Crystal & Symmetry & Case & Theory & Remark & Charge-state transition level (3+/2+) referenced to the VBM [eV] & Charge-state transition level (3+/2+) under the CBM [eV] & Charge-state transition level (2+/+) referenced to the VBM [eV] & Charge-state transition level (2+/+) under the CBM [eV] & Charge-state transition level (+/-) referenced to the VBM [eV] & Charge-state transition level (+/-) under the CBM [eV] \\
\hline
CaGa2Se4 & Fddd & Ga on Se's site, site 32h at 0.0 0.09 0.25 & DD-RSH-CAM & further charges may be stable & 0.81 & 2.72 & 1.50 & 2.03 & 2.14 & 1.39 \\